## TaVO5 (P4/n), at 600 K
r²SCAN results
κL,a: 3.1 W/m·K
LTC along the b-axis: 3.1 W/m·K
phonon thermal conductivity parallel to c: 2.6 W/m·K